First-principles data

PBEsol+DMFT run on NiCu6Ru2 in Immm finished: electronic specific heat coefficient Cel/T = 38.673 mJ/(mol K²)
DFT-r2SCAN run on Cu2HfTeSeS in C2/m finished: heat capacity at constant volume (50 K) = 52.2 J/(mol K), heat capacity at constant volume (100 K) = 100.8 J/(mol K), heat capacity at constant volume (200 K) = 133.2 J/(mol K), heat capacity at constant volume (298 K) = 141.6 J/(mol K), heat capacity at constant volume (600 K) = 147.6 J/(mol K), heat capacity at constant volume (1000 K) = 148.8 J/(mol K)
DFT-r2SCAN run on BaMnGe in P4/nmm finished: heat capacity at constant volume (50 K) = 32.1 J/(mol K), heat capacity at constant volume (100 K) = 57.0 J/(mol K), heat capacity at constant volume (200 K) = 69.6 J/(mol K), heat capacity at constant volume (298 K) = 72.3 J/(mol K), heat capacity at constant volume (600 K) = 74.1 J/(mol K), heat capacity at constant volume (1000 K) = 74.7 J/(mol K)
r2SCAN, harmonic, at constant volume run on PrTiN2 in Pmmn finished: harmonic vibrational heat capacity at 298 K calculated with r2SCAN = 79.6 J/(mol K)